First-principles data

[SevenNet-0 (machine-learned potential)] Na3H2F (I4/mmm): conventional cell volume (Z = 2) = 159.2 Å³, volume per atom = 13.27 Å³
[LDA] B2 TiRh (Pm-3m): conventional cell volume (Z = 1) = 28.41 Å³
[PBEsol] VWCN (No. 25): conventional cell volume = 37.70 Å³, number of formula units Z = 1
[r2SCAN+D3(BJ)] AuAlF5 (No. 85): conventional cell volume = 197.5 Å³, number of formula units Z = 2